Calculated properties

Crystal; Space group; System; Theory; Remark; Maximum zone-center phonon frequency (no LO-TO splitting) [1/cm]
monoclinic SbOSe; C2, No. 5; -; r²SCAN+rVV10; without LO-TO splitting; 590
trigonal Hf3VP4; P3m1, No. 156; on the lattice of Hf3TiP4; r²SCAN; without LO-TO splitting; 375